Calculated properties

When Cu₅SiAsS₇ in P2₁ is calculated with DFT (r2SCAN), the unit cell volume (Z = 2) is 498.4 Å³ and the volume per atom is 17.80 Å³. When C40 NbSi₂ in P6₂22 is calculated with DFT (r2SCAN), the unit cell volume (9 atoms) is 130.8 Å³. When ThSnTe in P4/nmm is calculated with DFT (r2SCAN), the cell volume is 179.8 Å³ and the number of formula units Z is 2. We ran SevenNet-0 (machine-learned potential) on spinel LiZnNbO₄ and found that its unit cell volume (Z = 4) is 324.3 Å³.